formula & space group & functional & remark & enthalpy of formation [eV/atom] \\
\hline
Sr3Pr2UP6 & #12 & r2SCAN+rVV10 & - & -1.43 \\
Ga4N3P & #121 & SCAN & doubtful: it includes the strain energy of another functional's geometry & -0.41 \\
NaAcPo2 & #166 & r²SCAN & - & -1.43 \\
BaSi6ON8 & #44 & r²SCAN & - & -1.54 \\
CsPbI2Br & Pnma & r2SCAN+D4 & - & -1.28 \\
Fe3Pd2Pt & #65 & r²SCAN & - & -0.20 \\
CrIrTe & Cmcm & r2SCAN+rVV10 & - & -0.28 \\
Ca2Ag2BiSb & #6 & r2SCAN+rVV10 & - & -0.68 \\